Task: estimate the r²SCAN result for TlEuMo₂O₈ (P4/nnc).
Answer: average vibrational frequency of the thallium atoms 36 cm-1, average vibrational frequency of the europium atoms 127 cm-1, average vibrational frequency of the molybdenum atoms 289 cm-1 and average vibrational frequency of the oxygen atoms 419 cm-1

Task: estimate the r2SCAN+U result for MnP₂O₇ (P-1).
Answer: average vibrational frequency of the manganese atoms 351 cm-1, average vibrational frequency of the phosphorus atoms 631 cm-1 and average vibrational frequency of the oxygen atoms 537 cm-1

Task: estimate the r²SCAN result for CeScSi-type GdTiGe.
Answer: average vibrational frequency of the gadolinium atoms 104 cm-1, average vibrational frequency of the titanium atoms 194 cm-1 and average vibrational frequency of the germanium atoms 161 cm-1

Q: What does r2SCAN+rVV10 give for Ca2Ga2Se2S3 (P-3m1)?
A: The average vibrational frequency of the calcium atoms is 202 cm-1, the average vibrational frequency of the gallium atoms is 171 cm-1, the average vibrational frequency of the selenium atoms is 145 cm-1 and the average vibrational frequency of the sulfur atoms is 235 cm-1.